DFT results

compound & symmetry & functional & superconducting temperature at other mu star (0.10) [K] & superconducting temperature at other mu star (0.16) [K] \\
\hline
Hf2Ge & #140 & r²SCAN & 0.11 & 0.00 \\
Mg2Rh & I4/mmm & r²SCAN & 0.00 & 0.00 \\